Computed values

crystal	space group	case	functional	remark	result
HfSi$_{2}$O$_{6}$	C2/c	-	r2SCAN	-	hole mass (along c) 1.9 m_e; hole mass (along b) 3.4 m_e
RaCmF5	C2/c	-	r2SCAN shifted to the HSE06 gap	-	refractive index at 589 nm (at 34° from a) 1.58; refractive index at 589 nm (at 37° from c) 1.60; refractive index at 589 nm (along b) 1.60
amorphous Al$_{0.5}$N$_{0.5}$	-	B substituting for Al, mean over sites, Fermi level at the valence band's top, against α-rhombohedral B and fcc Al	r2SCAN	the same calculation in HSE06 failed its lab check in oxides; a learned potential made the glass	formation energy (charge +1) 1.96 eV; formation energy (charge 0) 1.98 eV; formation energy (charge -1) 4.68 eV
PtV3O9	C2/c	-	r2SCAN	-	electrons per atom (filled shells, Pt 5d) 7.6; band centre from the Fermi level (filled shells, Pt 5d) -4.94 eV; electrons per atom (filled shells, V 3d) 3.0; band centre from the Fermi level (filled shells, V 3d) -5.48 eV; electrons per atom (filled shells, O 2p) 4.8; band centre from the Fermi level (filled shells, O 2p) -4.93 eV
RbBa$_{2}$TaO$_{5}$	Immm	-	mBEEF	doubtful	electron effective mass 1.02 m_e
LaScZn$_{2}$	P4/mmm	-	r2SCAN	-	Curie Weiss temperature 156 K
Ba$_{2}$UNiO$_{6}$	Fm-3m	-	AK13	-	magnetic moment 0.20 μB/atom
Bi$_{2}$O$_{2}$S	I4/mmm	hole transport	r2SCAN+SOC	The undoped crystal's own electrons and holes change the coefficient by 10 μV/K or more up to 10¹⁹ per cm³ at 900 K, and the second set's often at heavier doping and lower temperature too. Those values hang on the gap, and on giving electrons and holes the same relaxation time. r2SCAN usually makes a gap too narrow. HSE06 gives these bands a gap of 1.27 eV	Seebeck coefficient at 300 K (doping 1e+18 per cm³) 804 μV/K; Seebeck coefficient at 300 K (doping 1e+19 per cm³) 605 μV/K; Seebeck coefficient at 300 K (doping 1e+20 per cm³) 407 μV/K; Seebeck coefficient at 300 K (doping 1e+21 per cm³) 206 μV/K
Hf$_{2}$ZnAl	P4/mmm	-	HSE06	-	calculated band gap 0.00 eV
ilmenite-type ZnSnO$_{3}$	R-3	+3% biaxial strain in the (0001) plane	r2SCAN	-	lowest optical phonon at the zone centre (negative if imaginary) 105.0 cm⁻¹; mean electronic relative permittivity 4.455; long-wavelength refractive index (mean over directions) 2.111
α-NaAlO$_{2}$	R-3m	Sr substituting for Na	a hydrogen-like model (on r2SCAN's band mass)	a hydrogen-like estimate	defect's donor level, below the conduction-band bottom 0.09 eV; defect's deepest level, from the nearer band edge 0.09 eV
Sc$_{3}$InTi$_{2}$Zn$_{2}$N$_{2}$	Fmmm	-	r2SCAN	-	calculated band gap 0.00 eV
ErAgTe$_{2}$	P-42$_{1}$m	-	HSE06+D3	4f levels left out	calculated band gap 1.36 eV
sillenite-type Bi$_{12}$GeO$_{20}$	-	bismuth 4f core state, reference: bismuth, in space group 166	r2SCAN	-	binding energy from the valence band top 157.06 eV; binding energy shift 0.06 eV; initial state part of the shift -1.15 eV; screening part of the shift 1.21 eV
RhAsP	P2$_{1}$/c	-	r2SCAN	-	elastic constant (C11) 308 GPa; elastic constant (C12) 77.0 GPa; elastic constant (C13) 86.9 GPa; elastic constant (C22) 381 GPa; elastic constant (C23) 72.2 GPa; elastic constant (C33) 317 GPa
Cu2Al2Se3S	C2	Al on Cu's site	HSE06	-	transition level above valence band (+2/0) 1.61 eV; transition level below conduction band (+2/0) 0.85 eV
Mo0.5W0.5Se2 on PbBi2Te4	-	-	r2SCAN+rVV10 with HSE06 band edges	-	electron barrier from the lower sheet into the upper 1.28 eV
CsRb$_{2}$AlS$_{3}$	C2/m	-	r2SCAN+rVV10	-	nearest neighbours (Al–S) 2.23 Å; nearest neighbours (Rb–S) 3.25 Å; nearest neighbours (Cs–S) 3.40 Å
Zn5Se4Te	I4/mmm	-	MACE-MPA-0 (machine-learned potential)	-	formation energy -0.37 eV/atom
ZrCuGa	P6$_{3}$/mmc	-	r2SCAN	-	field gradient Vzz (Zr) -3.21 ×10²¹ V/m²; field gradient's asymmetry (Zr) 0.00; quadrupole coupling size (Zr) 13.6 MHz; highest NQR line (Zr) 4.09 MHz; field gradient Vzz (Cu) -6.37 ×10²¹ V/m²; field gradient's asymmetry (Cu) 0.00
BiRe$_{2}$O$_{6}$	C2/c	-	r2SCAN	-	colour CIELAB (L*) 53; colour CIELAB (a*) 11; colour CIELAB (b*) 0.00; colour CIELAB (C*) 11
La$_{4}$IrPSe$_{2}$	P2/m	-	r2SCAN+rVV10	-	formation energy -1.78 eV/atom
ThPd$_{6}$Hg	P4/mmm	-	r2SCAN	-	mean interband ε2 from 800 to 2500 nm 23
C$_{10}$H$_{8}$ClP$_{3}$	P-1	-	mBEEF	-	electron effective mass 2.77 m_e